[rVV10] neon (Ne) (Fm-3m, #225) (remark: doubtful: two programs disagree under rVV10): unit cell volume = 74.04 Å³, number of atoms in the cell = 4, volume per atom = 18.51 Å³